Within r2SCAN shifted to the HSE06 gap, LiAgTe (space group F-43m) is found to have a n(0) of 2.68, an electronic dielectric constant of 7.19, a real refractive index (589 nm) of 3.00, an optical absorption edge at 1 μm⁻¹ (direct transitions only) of 1.65 eV, a calculated absorption onset energy minus bandgap of 0.03 eV and an optical absorption edge at 10 μm⁻¹ (direct transitions only) of 2.69 eV.
Within r2SCAN+U shifted to the HSE06 gap, monoclinic SrCaMnGaO5 (space group C2) is found to have a n(0) of 1.94, an electronic dielectric constant of 3.75, a real refractive index (589 nm) of 1.99, a birefringence in the long-wavelength limit of 0.105, a birefringence Δn at 589 nm of 0.136 and a constringence of 22.